MEAM (force field) run on hcp Mg [P63/mmc, no. 194] finished: volume of the unit cell (2 atoms) = 46.34 Å³
PET-MAD-S 1.6 (machine-learned potential) run on BaSrZrSnO6 [F-43m, no. 216] finished: cell volume = 566.3 Å³, number of atoms in the cell = 40, volume per atom = 14.16 Å³